Computed values

rubidium tungsten oxide (Rb2W2O7) in Pbam; r²SCAN; unit cell volume (Z = 2): 337.9 Å³
C3Hf3N8 in Imm2; GGA-PBE; cell volume (Z = 2): 290.9 Å³
AgY2AsTe2 in I-4m2; HSE06; cell volume V: 432.3 Å³; number of atoms in the cell: 12; volume per atom: 36.02 Å³
beta-KBiS2; GGA-PBEsol; volume of the conventional unit cell (hexagonal axes, 12 atoms): 318.0 Å³
BAl2P2As in I-4m2; SCAN; conventional cell volume (12 atoms): 216.0 Å³
Pd2Tl3 intermetallic in P-3m1; HSE03; cell volume V: 111.8 Å³; number of atoms in the cell: 5
InSbSSe2 in P3m1; r2SCAN+D3(BJ); unit cell volume (Z = 1): 126.6 Å³
potassium thallium bismuth chloride (K2TlBiCl6) in Fm-3m; AM05; conventional cell volume (Z = 4): 1470 Å³
dhcp Pd in P63/mmc; GGA-PBE; conventional cell volume (4 atoms): 61.32 Å³
holmium gold sulfide (HoAuS2) in R-3m; r2SCAN+rVV10; volume of the unit cell (hexagonal axes): 309.5 Å³; number of formula units Z: 3; volume per atom: 25.79 Å³
NaBaSc(BO3)2 in R-3; r²SCAN; cell volume V (hexagonal axes, 66 atoms): 824.3 Å³
TiNbMoCu in F-43m; GGA-PBEsol; unit cell volume: 242.7 Å³; number of formula units Z: 4